According to r²SCAN+rVV10, Y$_3$P$_2$Te in P6$_3$/mmc, hexagonal has a real part of the dielectric constant at a wavelength of 633 nm of 5.6 and an imaginary relative permittivity (2nk) at 633 nm of 5.0.

According to r²SCAN+rVV10 with HSE06 band edges, monoclinic Ga$_2$O$_3$(100)/SiS$_2$(100) has a VBM of Ga$_2$O$_3$ relative to SiS$_2$ of -0.75 eV and a CBM of Ga$_2$O$_3$ relative to SiS$_2$ of -0.46 eV.